formula & symmetry & system & functional & result & observed \\
\hline
cubic N1 Na1 Zn1 & F$\bar{4}$3m, #216 & - & LDA & calculated E$_{gap}$ 0.00 eV & - \\
monoclinic ordered In$_{0.5}$Ga$_{1.5}$O$_3$ & Cm, #8 & -1% [001] uniaxial strain & revPBE+D3(BJ) & calculated E$_{gap}$ 1.35 eV & In0.5Ga1.5O3 (alloy): band gap 4.55 eV (PLD film) \\
CuZnP & F-43m & - & r²SCAN & high-frequency relative permittivity 19.17; lowest zone-centre optical mode frequency 109 1/cm; maximum zone-center phonon frequency with LO-TO splitting 277 1/cm & - \\
tetragonal Al1 Pd2 Ti2 & I4/mmm, #139 & - & r2SCAN+rVV10 & V/N 15.2 Å3/atom & - \\